Calculated properties

Pu(BH4)2 (R-3m) / r2SCAN / enthalpy of formation: -0.29 eV atom⁻¹
copper gold fluoride (CuAuF6) (P2_1/c) / r²SCAN+U / enthalpy of formation: -1.36 eV atom⁻¹